Computed values

crystal & symmetry & case & theory & theoretical E_g [eV] \\
\hline
monoclinic FrFeS2 & C2/c, No. 15 & - & DFT-HSE06 & 2.6 \\
rhombohedral FeCl2F6 & R-3, No. 148 & on the lattice of OsCl2F6 & PBEsol+DMFT & 0.0 \\
rhombohedral GdAu3O6 & R-3, No. 148 & - & DFT-r2SCAN & 1.6 \\
monoclinic ZrMoS4 & Pm, No. 6 & +1.5% biaxial strain in the (001) plane & HSE06+D3(BJ) & 0.0 \\
cubic potassium hexahydridosilicate & Fm-3m, No. 225 & - & DFT-HSE06 & 3.1 \\
monoclinic C5H5ClCuN2O3 & C2/c, No. 15 & - & DFT-HSE06 & 3.4 \\
orthorhombic SrSi2O5 & Cmce, No. 64 & - & DFT-HSE06 & 6.2 \\
monoclinic In4Te7Se3 & Pm, No. 6 & - & G0W0 with spin-orbit coupling & 1.6 \\